DFT results

According to r2SCAN, tetragonal AuLa2Sr in #99 has a DOS at EF of 0.85 per eV per atom.
At the r2SCAN+rVV10 level, tetragonal Br2Cl4Rb2Rh in #139 shows a DOS at EF of 0.54 per eV per atom.
At the r2SCAN level, tetragonal Pd12Pt3Zn in #123 shows a DOS at EF of 1.45 per eV per atom.
According to r2SCAN, monoclinic Au2CuPd2 in #12 has a DOS at EF of 0.33 per eV per atom.
According to r2SCAN, Mg14HfNb in Amm2 has a DOS at EF of 0.51 per eV per atom.
At the r2SCAN level, monoclinic Cu3PdTi2 in #15 shows a DOS at EF of 0.84 per eV per atom.
At the r2SCAN level, MoCrCo in Imma shows a DOS at EF of 0.65 per eV per atom.
According to r2SCAN, monoclinic Ba8Pd2Pt in #12 has a DOS at EF of 0.67 per eV per atom.
At the r2SCAN level, hexagonal Al9BaMn2 in #191 shows a DOS at EF of 0.26 per eV per atom.
According to r2SCAN, tetragonal Al2CuNiRh4 in #123 has a DOS at EF of 0.46 per eV per atom.
At the r2SCAN level, hexagonal BaIn2Pt3 in #191 shows a DOS at EF of 0.28 per eV per atom.
At the r2SCAN level, tetragonal Au3Zr2 in #139 shows a DOS at EF of 0.62 per eV per atom.
At the r2SCAN level, orthorhombic HfRhSi2 in #63 shows a DOS at EF of 0.47 per eV per atom.
According to r2SCAN, tetragonal Al8CoSc2 in #123 has a DOS at EF of 0.32 per eV per atom.
At the r2SCAN level, monoclinic IrSc2Si in #11 shows a DOS at EF of 0.45 per eV per atom.
At the r2SCAN level, tetragonal Ir3Mg2PtSn4 in #115 shows a DOS at EF of 0.41 per eV per atom.
At the r2SCAN level, hexagonal InLa5 in #189 shows a DOS at EF of 1.50 per eV per atom.
At the r2SCAN level, CaAuGa5 in P4/mmm shows a DOS at EF of 0.36 per eV per atom.
At the r2SCAN level, tetragonal Pd3Y in #139 shows a DOS at EF of 0.43 per eV per atom.
According to r2SCAN, hexagonal Al3CrGe2Sc3 in #189 has a DOS at EF of 0.28 per eV per atom.
At the r2SCAN level, tetragonal Mo3NbTa2 in #123 shows a DOS at EF of 0.56 per eV per atom.
According to r2SCAN, tetragonal B2Fe2Ho in #139 has a DOS at EF of 0.29 per eV per atom.
According to r2SCAN, hexagonal GdRh5 in #191 has a DOS at EF of 1.16 per eV per atom.
At the r2SCAN level, Nd3Ga in Pm-3m shows a DOS at EF of 1.30 per eV per atom.
At the r2SCAN level, tetragonal BaSn in #141 shows a DOS at EF of 0.23 per eV per atom.
According to r2SCAN+rVV10, Ca2IrGa in R3m has a DOS at EF of 0.65 per eV per atom.
At the r2SCAN level, orthorhombic Cu5Pt5Y2 in #47 shows a DOS at EF of 0.39 per eV per atom.
According to r2SCAN, tetragonal InZn3Zr4 in #123 has a DOS at EF of 0.47 per eV per atom.
At the r2SCAN level, rhombohedral Co2Fe7Y3 in #166 shows a DOS at EF of 0.55 per eV per atom.
At the r2SCAN level, PaReAl2 in P21/m shows a DOS at EF of 0.61 per eV per atom.
At the r2SCAN level, hexagonal B2Co3Mg in #181 shows a DOS at EF of 0.34 per eV per atom.
According to r2SCAN, orthorhombic AuFNi in #36 has a DOS at EF of 0.31 per eV per atom.